We ran HSE06+D3 on ZnGa(CN2)N (P-421m) and found that its formation enthalpy is -0.2 eV per atom.
We ran vdW-DF3-opt2 on cadmium arsenide (I41/acd) and found that its formation enthalpy is -0.1 eV per atom. Experimentally, it has a formation enthalpy of -41.8 kJ/mol (298.15 K).
We ran r²SCAN on the Ti-Pd-Cu compound Ti3Pd2Cu (Cmmm) and found that its largest sphere-integrated spin magnetic moment is 0.65 μ_B.
We ran r²SCAN on Fe2Pt6B (iron platinum boride) (Fm-3m) and found that its principal EFG component Vzz at the Fe site is 8.18 ×10²¹ V/m², its asymmetry parameter of the electric field gradient at Fe is 0.00 and its principal EFG component Vzz at the B site is 0.02 ×10²¹ V/m².
We ran HSE06+D3 on C14H14Cl2N2O4Pt (C2/c) (at 6 GPa) and found that its ρ is 2.786 g/cc, its mean nearest-neighbor separation is 1.226 Å, its d_min(N–first shell) is 1.335 Å, its maximum first-shell N–neighbour separation r_max is 1.337 Å and its (V − V0)/V0 is -20.19 %.
When Sm6SbO12 (R-3) is calculated with Meep, on r²SCAN with the gap of HSE06, the WGP ER (λ = 248 nm) is 0.3 dB and the transmission of the wire grid at 248 nm is 99 %.
We ran r²SCAN+U on La3CrTi3O12 (lanthanum chromium titanium oxide) (P1) and found that its shortest Ti–O bond length is 1.81 Å, its shortest Cr–O bond length is 1.96 Å and its shortest La–O bond length is 2.43 Å.
When holes in the valence band of zinc-blende beryllium oxide is calculated with HSE06 + SOC, the S at carrier concentration 1e+18 cm⁻³ and T = 900 K is 831 uV/K, the S at carrier concentration 1e+19 cm⁻³ and T = 900 K is 633 uV/K, the S at carrier concentration 1e+20 cm⁻³ and T = 900 K is 435 uV/K and the S at carrier concentration 1e+21 cm⁻³ and T = 900 K is 242 uV/K.
When the Fe-Pd-Al compound FePdAl2 (Fm-3m) (double counting: fixed, bands: pbesol, kelvin: 600) is calculated with PBEsol+DMFT at 600 K with a fixed double counting, paramagnetic, the DMFT-calculated electronic gap of the paramagnet is 0.0 eV, the correlation-induced mass enhancement calculated with DMFT is 1.96, the linear specific-heat coefficient γ (DMFT, per f.u.) is 10.0 mJ/(mol K²), the largest long-time local moment (z component, paramagnetic DMFT) is 0.59 μ_B and the largest unscreened (instantaneous) local moment along one axis within DMFT is 1.70 μ_B.
When cadmium cyanamide (R-3m) is calculated with HSE, the calculated band gap is 3.4 eV.
We ran SCAN+rVV10 on Ga3B3As4Sb2 (P3m1) (remark: doubtful: the gap is so narrow that the bands may be crossed or inverted) and found that its calculated lowest direct bandgap is 0.083 eV.
When RbPbBr3 (Cmcm) is calculated with r²SCAN+rVV10 shifted to the HSE06 gap, the n∞ is 2.01, the high-frequency dielectric constant is 4.03, the refractive index at a wavelength of 589 nm is 2.09, the long-wavelength birefringence is 0.056, the birefringence at a wavelength of 589 nm is 0.081 and the Vd is 16.
When the (100) surface of ZrNi2Si2 (I4/mmm) (7.5 Å film) is calculated with HSE, the density of states N(E) averaged over approximately EF ± 0.2 eV is 0.538 states/eV per atom.
We ran r²SCAN on ordered CaSn0.5Ge0.5 (P21/m) and found that its shortest Sn–Ge bond length is 2.76 Å and its shortest Ca–Ge bond length is 3.14 Å.
We ran r²SCAN+rVV10 on Tl3AcSc2Se6 (C2/m) and found that its calculated direct gap Eg,dir with spin-orbit coupling included is 1.35 eV.
When MgZn3Te2SSe (Amm2) is calculated with r²SCAN, the effective mass of electrons is 0.15 m₀.
We ran r²SCAN on the Hf-Mn-Co compound Hf3MnCo2 (P4/mmm) and found that its net spin moment is 0.2 Bohr magnetons per atom.
We ran HSE on the (100) face of Zr-Ga-Al compound ZrGa2Al (I-4m2) (7.7 Å film) and found that its workfunction is 4.3 eV.
When NiPd2Te2 (nickel palladium telluride) (Ibam) is calculated with r²SCAN, the intrinsic resistivity at 300 K is 38 μΩ cm.
We ran r²SCAN on KSnF5 (potassium tin fluoride) (C2/c) and found that its calculated band gap is 5.8 eV.
We ran r²SCAN on a neutral Nb vacancy in D022 NbAl3 (I4/mmm) (Nb-rich) and found that its formation energy is 2.8 eV.
We ran r²SCAN on Fr2AgCuF6 (francium silver copper fluoride) (I4/mmm) and found that its density-of-states mass of conduction electrons is 6.6 m₀, its effective density of states in the conduction band at room temperature is 4.3e+20 cm⁻³, its separation between the lowest conduction band and the next one of the same spin is 0.14 eV, its hole effective mass mh* is 1.2 m₀, its valence-band density-of-states effective mass is 2.5 m₀ and its hole effective density of states (Nv) at room temperature is 1e+20 cm⁻³.
We ran WC on BeZnS2 (beryllium zinc sulfide) (P3m1) (-3% uniaxial strain along [1-100]) and found that its E_strain is 5.765 meV atom⁻¹ and its σ_uniaxial (tensile > 0) is -3.494 GPa.
We ran r²SCAN on AgBiF4 (silver bismuth fluoride) (P4/mmm) and found that its bulk modulus K is 81 GPa.